Calculated properties

At the r2SCAN+rVV10 level, Y₂ScZrSb₄ (P2/m, #10) shows an Y 4d contribution to N(EF) in states per eV per Y atom of 0.30, a Sc 3d contribution to N(EF) in states per eV per Sc atom of 0.35, a Zr 4d contribution to N(EF) in states per eV per Zr atom of 0.86, a Sb 5s contribution to N(EF) in states per eV per Sb atom of 0.004 and a Sb 5p contribution to N(EF) in states per eV per Sb atom of 0.096.

At the r²SCAN level, Ca2Ag3GaGe4 (P-4m2) shows a Ca 3d contribution to N(EF) in states per eV per Ca atom of 0.18, an Ag 4d contribution to N(EF) in states per eV per Ag atom of 0.069, a Ga 4s contribution to N(EF) in states per eV per Ga atom of 0.041, a Ga 4p contribution to N(EF) in states per eV per Ga atom of 0.051, a Ge 4s contribution to N(EF) in states per eV per Ge atom of 0.049 and a Ge 4p contribution to N(EF) in states per eV per Ge atom of 0.35.

At the r2SCAN+rVV10 level, Ba2CrS3 (Pnma) shows a Ba 5d contribution to N(EF) in states per eV per Ba atom of 0.094, a Cr 3d contribution to N(EF) in states per eV per Cr atom of 1.38 and a S 3p contribution to N(EF) in states per eV per S atom of 0.25.

At the r²SCAN level, YbCdSn (P6̄2m, #189) shows an Yb 5d contribution to N(EF) in states per eV per Yb atom of 0.11, an Yb 4f contribution to N(EF) in states per eV per Yb atom of 0.17, a Cd 4d contribution to N(EF) in states per eV per Cd atom of 0.004, a Sn 5s contribution to N(EF) in states per eV per Sn atom of 0.020 and a Sn 5p contribution to N(EF) in states per eV per Sn atom of 0.076.

At the r²SCAN level, NiZn₂Al (P6₃/mmc, #194) shows a Ni 3d contribution to N(EF) in states per eV per Ni atom of 0.23, a Zn 3d contribution to N(EF) in states per eV per Zn atom of 0.010 and an Al 3p contribution to N(EF) in states per eV per Al atom of 0.36.

At the r²SCAN level, Ag₅SbO₄ (C2/m, #12) shows an Ag 4d contribution to N(EF) in states per eV per Ag atom of 0.037, a Sb 5s contribution to N(EF) in states per eV per Sb atom of 0.003, a Sb 5p contribution to N(EF) in states per eV per Sb atom of 0.012 and an O 2p contribution to N(EF) in states per eV per O atom of 0.078.

At the r²SCAN level, LaNiRhGaP (P4/nmm, #129) shows a P 3p contribution to N(EF) in states per eV per P atom of 0.37.

According to r²SCAN, Sc₂ZrZn₅ (Amm2, #38) has a Sc 3d contribution to N(EF) in states per eV per Sc atom of 0.98, a Zr 4d contribution to N(EF) in states per eV per Zr atom of 1.26 and a Zn 3d contribution to N(EF) in states per eV per Zn atom of 0.017.

At the r2SCAN+rVV10 level, La6NTe5 (C2/m) shows a La 5d contribution to N(EF) in states per eV per La atom of 1.02, a La 4f contribution to N(EF) in states per eV per La atom of 0.15, a N 2p contribution to N(EF) in states per eV per N atom of 0.034, a Te 5s contribution to N(EF) in states per eV per Te atom of 0.006 and a Te 5p contribution to N(EF) in states per eV per Te atom of 0.083.

At the r²SCAN level, Ba₂AgZn₃Ge₄ (P4̄m2, #115) shows a Ba 5d contribution to N(EF) in states per eV per Ba atom of 0.26, an Ag 4d contribution to N(EF) in states per eV per Ag atom of 0.11, a Zn 3d contribution to N(EF) in states per eV per Zn atom of 0.014, a Ge 4s contribution to N(EF) in states per eV per Ge atom of 0.027 and a Ge 4p contribution to N(EF) in states per eV per Ge atom of 0.51.

At the r²SCAN level, TiCuZnSn (Pmmm) shows a Ti 3d contribution to N(EF) in states per eV per Ti atom of 1.16, a Cu 3d contribution to N(EF) in states per eV per Cu atom of 0.086, a Zn 3d contribution to N(EF) in states per eV per Zn atom of 0.010, a Sn 5s contribution to N(EF) in states per eV per Sn atom of 0.003 and a Sn 5p contribution to N(EF) in states per eV per Sn atom of 0.10.

At the r2SCAN+U level, infinite-layer LaNiO₂ shows a La 5d contribution to N(EF) in states per eV per La atom of 0.035, a La 4f contribution to N(EF) in states per eV per La atom of 0.006, a Ni 3d contribution to N(EF) in states per eV per Ni atom of 0.35 and an O 2p contribution to N(EF) in states per eV per O atom of 0.006.

According to r²SCAN, LaPd₃Rh₄O₁₂ (Im3̄, #204) has a La 5d contribution to N(EF) in states per eV per La atom of 0.049, a La 4f contribution to N(EF) in states per eV per La atom of 0.023, a Pd 4d contribution to N(EF) in states per eV per Pd atom of 0.70, a Rh 4d contribution to N(EF) in states per eV per Rh atom of 0.97 and an O 2p contribution to N(EF) in states per eV per O atom of 0.29.

At the r²SCAN level, V₅FeSi₂ (P4̄m2, #115) shows a V 3d contribution to N(EF) in states per eV per V atom of 0.66, a Fe 3d contribution to N(EF) in states per eV per Fe atom of 0.42 and a Si 3p contribution to N(EF) in states per eV per Si atom of 0.086.

At the r2SCAN+rVV10 level, YMg₂Sb₂ (P3̄m1, #164) shows an Y 4d contribution to N(EF) in states per eV per Y atom of 1.18, a Sb 5s contribution to N(EF) in states per eV per Sb atom of 0.012 and a Sb 5p contribution to N(EF) in states per eV per Sb atom of 0.074.

According to r²SCAN, Ti₄MnIr₃ (I4/mmm, #139) has a Ti 3d contribution to N(EF) in states per eV per Ti atom of 0.73, a Mn 3d contribution to N(EF) in states per eV per Mn atom of 0.52 and an Ir 5d contribution to N(EF) in states per eV per Ir atom of 0.58.